First-principles data

half-Heusler YAuPb by r2SCAN meta-GGA -> solar absorptance α_s (opaque) 47 %, light transmittance τ_v of a 10 nm layer 16 %, mean imaginary dielectric constant ε₂ due to interband transitions at wavelengths of 800 to 2500 nm 14
As2 Eu1 Fe2 (space group I4/mmm, no. 139) by r2SCAN meta-GGA -> solar absorptance α_s (opaque) 53 %, light transmittance τ_v of a 10 nm layer 29 %, mean imaginary dielectric constant ε₂ due to interband transitions at wavelengths of 800 to 2500 nm 18
Ag2HgGeSe4 (space group I-42m) by r2SCAN+rVV10 -> solar absorptance α_s (opaque) 71 %, light transmittance τ_v of a 10 nm layer 54 %, width of the hyperbolic frequency range 0.00 eV, mean imaginary dielectric constant ε₂ due to interband transitions at wavelengths of 800 to 2500 nm 3.5
Co3InSnS2 (space group R-3m) by r2SCAN meta-GGA -> solar absorptance α_s (opaque) 53 %, light transmittance τ_v of a 10 nm layer 33 %, width of the hyperbolic frequency range 0.00 eV, mean imaginary dielectric constant ε₂ due to interband transitions at wavelengths of 800 to 2500 nm 27
La2 Sb3 Y1 (space group Immm, no. 71) by r2SCAN+rVV10 -> solar absorptance α_s (opaque) 61 %, light transmittance τ_v of a 10 nm layer 37 %, width of the hyperbolic frequency range 0.00 eV, mean imaginary dielectric constant ε₂ due to interband transitions at wavelengths of 800 to 2500 nm 11